[r²SCAN+rVV10] lithium formate monohydrate (CH₃LiO₃): bulk modulus = 24 GPa
[WC] MnCo5Ni2 [I4/mmm]: density of states within about 0.2 eV of the Fermi level = 1.192 states/eV per atom, spin polarisation near the Fermi level = -34.05 %, largest spin moment on one atom = 2.779 μB
[r²SCAN+rVV10] La₂Se₂S [#36]: elastic constant (C11) = 108 GPa, elastic constant (C12) = 41.3 GPa, elastic constant (C13) = 53.0 GPa, elastic constant (C22) = 97.8 GPa, elastic constant (C23) = 42.0 GPa, elastic constant (C33) = 76.3 GPa
[r²SCAN shifted to the HSE06 gap] K₃Ba₂TcO₆ [#12]: refractive index at 589 nm (along b) = 1.30, refractive index at 589 nm (at 22° from a) = 1.85, refractive index at 589 nm (at 42° from c) = 2.01
[PBEsol] MgSnF₆ [#148]: computed smallest direct gap = 5.194 eV
[r2SCAN] Li₄SeS [#123]: energy above hull = 7 meV/atom, cohesive energy = 3.43 eV/atom, density = 2.32 g/cm³
[r²SCAN with HSE06 band edges] MgGeN₂ [#122], Nᵢ defect, in equilibrium with the phases into which the crystal would decompose (remark: further charges may be stable): formation energy with Fermi level at valence band top (charge +2) = 2.43 eV, formation energy with Fermi level at valence band top (charge +1) = 3.20 eV, formation energy with Fermi level at valence band top (charge 0) = 4.77 eV, formation energy with Fermi level at valence band top (charge -1) = 7.61 eV
[LDA] LuScRh2Te2 [P-4m2]: formation energy = -1.12 eV/atom